{"compound": "Sr2Fe3O3Se2", "space_group": "Pbam", "system": "at 300 K", "method": "DFT (r2SCAN)", "lattice thermal conductivity (a) [W/(m K)]": 2.0, "lattice thermal conductivity (b) [W/(m K)]": 1.4, "lattice thermal conductivity (c) [W/(m K)]": 3.6}
{"compound": "Ti2MoCu", "space_group": "P4/mmm, #123", "method": "DFT (r2SCAN)", "calculated band gap [eV]": 0.00}
{"compound": "MgHgSn2P4", "space_group": "I-4, #82", "method": "DFT (r2SCAN)", "volume [Å³/atom]": 25.2}
{"compound": "Ba2MgZn3Si4", "space_group": "P-4m2, #115", "method": "DFT (r2SCAN)", "nearest neighbours (Zn–Si) [Å]": 2.55, "nearest neighbours (Mg–Si) [Å]": 2.68, "nearest neighbours (Ba–Si) [Å]": 3.39}